Simulation summary

compound, space group, theory, largest lasting moment of a d shell in the paramagnet [μB], largest instantaneous moment of a d shell [μB]
Ba3HfFe2O9, P-3m1, PBEsol+DMFT, 3.885, 4.033